{"formula": "LiCd2GaSe4", "sg": "I-4", "xc": "MACE-MPA-0 (machine-learned potential)", "volume of the unit cell (16 atoms) [Å³]": 430.7}
{"formula": "cubic perovskite PbSnO₃", "xc": "PET-OMat-S (machine-learned potential)", "volume of the unit cell [Å³]": 70.30, "number of atoms in the cell": 5}
{"formula": "Y₃RhZn₂", "sg": "#123", "xc": "BLYP", "volume of the unit cell [Å³]": 135.6, "number of atoms in the cell": 6}
{"formula": "BaFI", "sg": "#187", "xc": "PBEsol", "volume of the unit cell (Z = 1) [Å³]": 87.89}